* Ag2GaS3 in Cc: r²SCAN mean Bader basin volume (Ag) 21.1 Å³, mean Bader basin volume (Ga) 12.7 Å³, mean Bader basin volume (S) 25.6 Å³
* MnTa2V3 in R-3m: r²SCAN mean Bader basin volume (Ta) 17.0 Å³, mean Bader basin volume (V) 12.2 Å³, mean Bader basin volume (Mn) 15.8 Å³
* Al3La2Pd5 in Ibam: r²SCAN mean Bader basin volume (La) 21.5 Å³, mean Bader basin volume (Pd) 24.7 Å³, mean Bader basin volume (Al) 9.4 Å³
* LaPdO3 in Pnma: r²SCAN mean Bader basin volume (La) 17.6 Å³, mean Bader basin volume (Pd) 11.9 Å³, mean Bader basin volume (O) 11.8 Å³